DFT results

| Compound | Symmetry | System | Method | Remark | Result |
|---|---|---|---|---|---|
| Nb3Si2 | P4/mbm | (100) surface, ending in half a plane of Nb over Si | r2SCAN | - | surface energy 2.39 J/m^2 |
| Ca5Pd4Au | P4/mmm | - | r2SCAN | metallic, and in good metals electrons carry most of the heat | K/μ 2.33; longitudinal sound velocity 3.89 km/s; transverse sound velocity 2.03 km/s; average speed of sound 2.27 km/s; Debye temperature 242 K; minimum lattice thermal conductivity κ_min 0.57 W/(m·K) |
| amorphous Sn44In29Zn17W10 oxide | - | - | r2SCAN+rVV10 | a learned potential made the glass | mass density ρm 6.629 g/cc; Young's modulus E 103.106 GPa; avg. CN of cations 5.514; mean bond length 2.064 Å; energy of formation from the elements -1.805 eV per atom |
| BaGa2As2 | P21/c | sulfur dopant on an arsenic site, 4e Wyckoff site, (x, y, z) = (0.29, 0.11, 0.97) | HSE06 | further charges may be stable | (+1/-1) charge transition level above the VBM 1.33 eV; (+1/-1) charge transition level below the CBM 0.40 eV |
| CsSe3S3 | P1 | - | HSE06 | - | computed VBM–CBM gap 2.01 eV |
| InGa4Sb5 | Imm2 | - | r2SCAN | - | computed direct gap Eg^dir 0.23 eV; computed band-gap energy (incl. SOC) 0.00 eV |
| Ba3V4(PO4)6 | P21 | - | r2SCAN+U shifted to the HSE06 gap | - | n(0) 1.74; optical dielectric constant 3.02; refractive index n (λ = 589 nm) 1.77; Δn (long-wavelength limit) 0.031; birefringence (λ = 589 nm) 0.036; Vd 32 |
| Hf3SiO8 | P-43m | - | r2SCAN | - | modulus of elasticity in shear 99 GPa; elastic modulus 263 GPa |
| TiNi7 | Fm-3m | - | r2SCAN | - | magnetization M 0.40 μB/atom |
| Tl2SrUS4 | P2/m | - | r2SCAN+rVV10 | - | me* (DOS) 2.2 mₑ; effective DOS Nc (T = 300 K) 8.3e+19 cm⁻³; energy offset of the next same-spin conduction band 0.12 eV; effective mass (holes) 2.6 mₑ; DOS effective mass m*_DOS (holes) 3.7 mₑ; NV (300 K) 1.8e+20 cm⁻³ |
| gamma-lithium orthothiophosphate | - | (010) surface, top layer Li2S2, then PS, from the bulk band edges | HSE06 | - | valence band maximum below the vacuum level 6.76 eV |
| SrAgP | P63/mmc | dysprosium dopant on a silver site, at the allowed chemical potentials that minimize its formation energy | r2SCAN with HSE06 band edges | further charges may be stable | formation energy at the VBM for charge state +2 1.89 eV; formation energy at the VBM for charge state +1 2.76 eV; formation energy at the VBM for charge state 0 3.65 eV |